First-principles data

Q: What does PET-OMAD-S (machine-learned potential) give for cubic Li₃AgBr₄ (Pm3̄m, No. 221)?
A: The mean linear expansion coefficient α at 300 K is 31.88 ×10⁻⁶ K⁻¹, the Grüneisen coefficient at a temperature of 300 K is 1.772, the constant-pressure heat capacity (Cp) at 300 K is 202.24 J/(mol K) and the entropy at 298.15 K is 337.76 J/(mol K).

Task: estimate the PET-OMAD-S (machine-learned potential) result for In4SbAs3 (P-43m).
Answer: mean linear expansion coefficient α at 300 K 6.574 ×10⁻⁶ K⁻¹, Grüneisen coefficient at a temperature of 300 K 0.751, constant-pressure heat capacity (Cp) at 300 K 192.16 J/(mol K) and entropy at 298.15 K 324.64 J/(mol K)